DFT results

r²SCAN+rVV10 predicts that KNaBi2 (space group P4/mmm) has a spectral bandwidth of optical hyperbolicity of 2.38 eV, a C* (CIE L*C*h) of 3, a L* of 88, a colour coordinate a* of -2, a b* (yellowness/blueness) of 3 and a lowest plasma energy ħω_p over all polarisations of 2.34 eV.
PBEsol on HSE06 bands with spin–orbit coupling gives ZnSiN2 (zinc silicon nitride) (space group No. 160) (biaxially strained by -3% in the (0001) plane) (remark: doubtful) a 300 K hole mobility in the direction normal to the strained plane of 9.133 cm²/Vs.
DFT (PBEsol) predicts that Hf3TiO8 (space group No. 71) (+1.5% [100] uniaxial strain) has a reciprocal of the direction-averaged inverse hole effective mass of 1.919 m_e, a strain energy of 3.049 meV atom⁻¹ and a σ_uniaxial (tensile > 0) of 5.625 GPa.
DFT (PBEsol) predicts that In2AlSb3 (space group No. 119) has a theoretical density of 5.257 g cm⁻³, a mean distance to the closest neighbouring atom of 2.751 angstrom, a cell length a of 4.530 angstrom, a unit-cell edge length c of 19.15 angstrom and a mean distance d_avg of the 4 nearest atoms from the In site of 2.809 angstrom.
r2SCAN meta-GGA gives ScCu4Ga (space group No. 65) a theoretical density of 7.25 g cm⁻³, an energy relative to the most stable decomposition products of 20 meV atom⁻¹, a cohesive energy per atom of 4.00 eV/atom and a total density of states (TDOS) at EF of 0.47 per eV per atom.
r2SCAN meta-GGA predicts that Li7Pt2As3 (space group No. 164) has a theoretical density of 6.37 g cm⁻³, a cohesive energy per atom of 3.26 eV/atom and a total density of states (TDOS) at EF of 0.28 per eV per atom.
r²SCAN+rVV10 gives LiClO4 (space group P21/m) an exfoliation energy (E_exf) of 13.1 meV/Å^2.
PBEsol, quasi-harmonic to first order predicts that Ba2Au3Ge5 (space group No. 72) has a mean linear thermal expansivity at 300 K calculated with the PBEsol functional of 17.1 ppm/°C, a PBEsol mean coefficient of linear thermal expansion (CLTE) between 300 and 1000 K of 17.6 ppm/°C, a PBEsol Grüneisen parameter γ at 300 K of 2.02 and a PBEsol thermal pressure coefficient at 300 K of 3.71 MPa/K.
PBEsol+DMFT at 600 K with a fixed double counting predicts that Fe3Co4Ge (space group No. 229) (double counting: fixed, kelvin: 600) has a proportion of states on the magnetic ions at the poorer edge of the DMFT band gap, defined as 0 if the gap is absent or set by a broad band of 0.0 %.
r2SCAN meta-GGA predicts that CoBe3 (space group No. 139) has a theoretical density of 4.29 g cm⁻³, an energy relative to the most stable decomposition products of 37 meV atom⁻¹, a cohesive energy per atom of 4.22 eV/atom and a total density of states (TDOS) at EF of 0.25 per eV per atom.
DFT (PBEsol) gives Hf2TiSi3 (space group No. 164) a formation enthalpy of -0.56 eV/atom.
r2SCAN meta-GGA gives Ta4Ir5P5 (space group No. 82) a formation enthalpy of -0.59 eV/atom.
DFT (PBEsol) gives NbMo (space group Pm-3m) a polycrystalline longitudinal elastic wave velocity vl of 6.066 km s⁻¹, a speed of sound (shear waves, polycrystal) of 3.056 km s⁻¹ and a θD from elastic constants of 402.5 K. In the lab, Nb0.5Mo0.5 (alloy, bcc, Im-3m) shows a Debye temperature of 380 K (calorimetric).
HSE06 hybrid DFT gives CuAlSi2As4 (space group I-4) a calculated minimum vertical gap between the valence and conduction bands of 1.43 eV, a theoretical density of 4.38 g cm⁻³ and an energy relative to the most stable decomposition products of -11 meV atom⁻¹.
r2SCAN meta-GGA gives CaCdO2 (space group No. 166) an electron density-of-states effective mass of 0.315 m_e, a m*e along the lightest axis of 0.316 m_e, a heaviest principal electron mass of 0.324 m_e, an interband spacing to the next-higher band at the electron band edge of 4.41 eV, a density of states effective mass of holes mdh of 2.601 m_e and a minimum eigenvalue of the hole effective-mass tensor of 0.924 m_e.
PW91 predicts that RhCo (space group No. 156) (P3m1 ordering, 12% unlike pairs) (remark: doubtful: it includes the strain energy of another functional's geometry) has an E − E(P63/mmc ordering) of 5.555 meV atom⁻¹.
r²SCAN+rVV10 gives Mg(OH)Br (hydroxymagnesium bromide) (space group No. 62) a mean atomic volume of 14.7 Å³/atom.
HSE06 hybrid DFT predicts that RbCu2VO5 (space group No. 99) has a calculated minimum vertical gap between the valence and conduction bands of 3.19 eV.
r2SCAN meta-GGA gives TaCuGa (space group No. 63) a magnetization M of 0.00 Bohr magnetons per atom.
r²SCAN+D4 predicts that Si2H6ICl (space group No. 8) has a theoretical density of 2.04 g cm⁻³ and an energy relative to the most stable decomposition products of 4 meV atom⁻¹.
MACE-MPA-0 (machine-learned potential) predicts that RhCuAl2 (space group No. 123) has a min. optical phonon freq. at Γ (imag. as negative) of 105.0 cm⁻¹.
r²SCAN with independent particles and HSE06's gap, at 589 nm gives RbBr2Cl (space group No. 160) a Δn at 589 nm (for hν < direct Eg) of 1.076 and a sub-direct-gap refractive index n(589 nm) of 2.05.
r2SCAN meta-GGA predicts that Sr2TaSbO6 (space group No. 87) has a formation enthalpy of -2.70 eV/atom.
DFT (PBEsol) predicts that CdHgS2 (space group No. 160) (remark: doubtful) has an average linear thermal expansion coefficient at 300 K of 3.543 ppm/°C.
r²SCAN+rVV10 predicts that Sc2CI2 (space group Ibam) has a theoretical density of 4.21 g cm⁻³, an energy relative to the most stable decomposition products of 167 meV atom⁻¹ and a cohesive energy per atom of 4.77 eV/atom.
DFT (PBE) predicts that AlB2N2P (space group No. 156) (biaxially strained by +0.75% in the (0001) plane) has a strain energy of 1.413 meV atom⁻¹ and an average in-plane normal stress (+ tensile, − compressive) of 3.146 GPa.
r2SCAN meta-GGA gives K3VS4 (potassium tetrathiovanadate(V)) (space group No. 217) a magnetization M of 0.00 Bohr magnetons per atom.
PET-OMat-S+D3(BJ) (machine-learned potential) gives a sheet of WSSe (space group No. 160) (2 layers thick) a cleavage energy Ecl of 0.57 J/m^2.
r²SCAN+U predicts that BaAgMnV2O8 (space group No. 8) has a magnetization M of 0.00 Bohr magnetons per atom.
HSE06 hybrid DFT predicts that H2SeO4 (space group No. 81) has a calculated minimum vertical gap between the valence and conduction bands of 6.49 eV.
r²SCAN+rVV10 gives Li4Ta2O5 (space group No. 51) a theoretical density of 6.94 g cm⁻³, an energy relative to the most stable decomposition products of 146 meV atom⁻¹ and a cohesive energy per atom of 5.76 eV/atom.
r2SCAN meta-GGA predicts that PbSiS3 (space group No. 64) has a mean atomic volume of 26.4 Å³/atom.